HSE06 hybrid DFT run on orthorhombic barium strontium silicide BaSr3Si6 [Amm2] (remark: doubtful: it includes the strain energy of another functional's geometry) finished: energy relative to the composition-weighted average of Sr2Si3 and Ba2Si3 in their Cmcm forms = -1.962 meV per atom